Calculated properties

HSE06+D3 gives CuAl2-type FeGe2 a cell volume V of 168.8 Å³ and a number of atoms in the cell of 12.

r2SCAN+rVV10 gives rhombohedral CsRb3(SeH)2I2 (space group R3m, #160) a cell volume V (hexagonal axes) of 1135 Å³ and a number of formula units Z of 3.

MACE-MPA-0 (machine-learned potential) gives TaCu (space group R-3m) a cell volume V (hexagonal axes, 6 atoms) of 91.62 Å³.

r2SCAN+U predicts that rhombohedral Ca3Fe2(SeO3)6 (space group R-3c, #167) has a cell volume V (hexagonal axes) of 2476 Å³ and a number of atoms in the cell of 174.

r2SCAN+rVV10 gives KZnAs (space group P63/mmc) a cell volume V (6 atoms) of 153.5 Å³ and a volume per atom of 25.59 Å³.

DFT (r2SCAN) predicts that LiSrAs (space group Pnma) has a cell volume V of 278.5 Å³ and a number of formula units Z of 4.

DFT (r2SCAN) gives Ti2RuNiBi2 (space group I-42d) a cell volume V (Z = 4) of 463.7 Å³.

DFT (r2SCAN) predicts that monoclinic Li4Sc3InTe8 (lithium scandium indium telluride) (space group C2/m, #12) has a cell volume V of 836.1 Å³ and a number of atoms in the cell of 32.